First-principles data

Q: What does HSE06+SOC give for p-type conduction in Li<sub>2</sub>ZnSnS<sub>4</sub> (space group Pc, #7)?
A: The highest power factor over relaxation time (300 K) is 10 ×10¹⁰ W/(m K² s), the highest power factor over relaxation time (600 K) is 26 ×10¹⁰ W/(m K² s) and the highest power factor over relaxation time (900 K) is 37 ×10¹⁰ W/(m K² s).